{"compound": "Cu₂InAlS₄(102) surface", "space_group": "I4̄2m", "system": "S-terminated, with Cu₂InAlS₂ beneath, from the bulk band edges", "method": "HSE", "valence band maximum below the vacuum level [eV]": 6.0}
{"compound": "Cd₃Se₂S", "space_group": "Cc", "system": "native S interstitial (Sᵢ), at the chemical potential limit most favorable to the defect", "method": "r2SCAN+rVV10 with HSE06 band edges", "defect formation energy with E_F halfway between the VBM and CBM [eV]": 1.70}
{"compound": "RbEuCl₃", "space_group": "R3c", "method": "r2SCAN+rVV10", "magnetic moment [μB/atom]": 1.4}
{"compound": "BaGaTaO5", "space_group": "C2/c", "method": "r2SCAN + SOC", "band gap E_g including spin-orbit coupling (r2SCAN) [eV]": 3.92}
{"compound": "BaAg₂S₂", "space_group": "I4₁/amd", "method": "GGA-PBEsol", "lowest optical-branch frequency at the BZ center (negative for an imaginary mode) [1/cm]": 17.43, "mean clamped-ion dielectric constant": 6.302, "static refractive index n(0) averaged over directions": 2.510, "optical anisotropy Δn (n_e − n_o)": 0.029}
{"compound": "yttrium monosilicide", "space_group": "Cmcm", "method": "HSE", "calculated band gap [eV]": 0.0}
{"compound": "HfNiGa", "space_group": "P-62m", "method": "r²SCAN", "ΔH_f [eV atom⁻¹]": -0.7}
{"compound": "wurtzite ZnSe", "space_group": "P63mc", "system": "Se on Zn's site, in the growth that favours it most", "method": "r2SCAN with HSE06 band edges", "defect formation energy with E_F halfway between the VBM and CBM [eV]": 1.75}
{"compound": "SrPdF₄", "space_group": "Fddd", "method": "r²SCAN", "energy above the ground-state hull [meV/atom]": 74, "cohesive energy (E_coh) [eV atom⁻¹]": 4.33, "mass per unit volume [g/cm3]": 4.94, "experiment": "SrPdF4 (KBrF4 type, I4/mcm): density 5 g/cm³ (X-ray)"}
{"compound": "defect chalcopyrite cadmium indium telluride", "method": "r2SCAN+rVV10", "mass per unit volume [g/cm3]": 5.73, "decomposition energy (negative if stable) [meV/atom]": -18, "cohesive energy (E_coh) [eV atom⁻¹]": 2.85, "experiment": "density 5.9 g/cm³ (defect chalcopyrite)"}
{"compound": "CsLuNb6Cl18", "space_group": "P-31c", "method": "r2SCAN shifted to the HSE06 gap", "n_⊥c (λ = 589 nm)": 1.97, "n (E ∥ c, λ = 589 nm)": 1.98}
{"compound": "Ba₂SrCaTe₄", "space_group": "P2/m", "method": "r2SCAN+rVV10", "Pugh's ratio B/G": 1.68, "longitudinal wave velocity [km s⁻¹]": 3.60, "v_t [km s⁻¹]": 2.07, "Debye velocity [km s⁻¹]": 2.30, "θ_D [K]": 203, "amorphous limit of the lattice thermal conductivity [W/(m K)]": 0.38}
{"compound": "MnCo₂AuN", "space_group": "P4/mmm", "method": "r²SCAN", "ρλ figure of merit along the worst transport axis [×10⁻¹⁶ Ω m²]": 23.4, "current spin polarization [%]": 14}
{"compound": "LaBi2O4Br", "space_group": "P4/mmm", "method": "r²SCAN", "hole effective mass m_h* in the (001) plane [mₑ]": 1.0, "effective mass of holes in the c direction [mₑ]": 1.2}
{"compound": "KTl", "space_group": "P6₃/mmc", "system": "conduction electrons", "method": "r2SCAN + SOC", "remark": "The undoped crystal's own electrons and holes change the coefficient by 10 μV/K or more up to 10¹⁹ per cm³ at 300 K, up to 10²⁰ at 600 K and up to 10²⁰ at 900 K, and the second set's often at heavier doping and lower temperature too. Those values, of which some even have their sign reversed, hang on the overlap, and on giving electrons and holes the same relaxation time. r2SCAN can close a real gap", "thermoelectric power at room temperature and a carrier density of 1e+18 cm⁻³ [μV/K]": 20, "thermoelectric power at room temperature and a carrier density of 1e+19 cm⁻³ [μV/K]": -18, "thermoelectric power at room temperature and a carrier density of 1e+20 cm⁻³ [μV/K]": -78, "thermoelectric power at room temperature and a carrier density of 1e+21 cm⁻³ [μV/K]": -63}
{"compound": "In(101) on B-ended AlB2(0001) (aluminium diboride structure)", "method": "r2SCAN+rVV10", "interface separation energy [J/m2]": 1.42, "work of adhesion W_ad (at most 2γ_metal) [J/m2]": 1.03, "equilibrium contact angle [degrees]": 0, "interfacial spacing d [Å]": 2.36}